DFT results

compound	space group	theory	result
V₂FeBaNa₂O₈	C2/m, No. 12	r2SCAN+U	μ0M 0.24 T
Co₂MnHf	Fm3̄m, No. 225	DFT-r2SCAN	μ0M 1.09 T; spin polarization ratio at the Fermi level 64 %
EuSbBS4	Pnma	DFT-r2SCAN	μ0M 0.50 T
Rb4PtO4	I4/m	DFT-r2SCAN	μ0M 0.13 T; spin polarization ratio at the Fermi level -100 %
CoMn₄V₅	P4/mmm, No. 123	DFT-r2SCAN	μ0M 0.095 T; spin polarization ratio at the Fermi level 9 %
Pu₂S₃O₁₂	C2/c, No. 15	r2SCAN+U	μ0M 0.37 T
BaCu2RhF8	C2/m	r2SCAN+U	μ0M 0.068 T; spin polarization ratio at the Fermi level -100 %
Al₂Pd₂Ce	P4/nmm, No. 129	DFT-r2SCAN	μ0M 0.15 T; spin polarization ratio at the Fermi level 6 %
Fe₂BaCsCl₈	C2/m, No. 12	r2SCAN+U+rVV10	μ0M 0.28 T; spin polarization ratio at the Fermi level -100 %
InPt₂IrBa₈	P2/m, No. 10	DFT-r2SCAN	μ0M 0.008 T; spin polarization ratio at the Fermi level -11 %
CsCe(CO3)2	C2/c	r2SCAN+U	μ0M 0.075 T
GeV₂O₆	P1̄, No. 2	r2SCAN+U	μ0M 0.25 T